Calculated properties

TlIBr2 in R-3m by r2SCAN+rVV10 -> electron DOS effective mass 1.6 mₑ, NC (300 K) 4.9e+19 cm^-3, energy separation to the next conduction band 2.98 eV, hole effective mass mp* 2.6 mₑ, hole density-of-states effective mass 14 mₑ, NV (300 K) 1.3e+21 cm^-3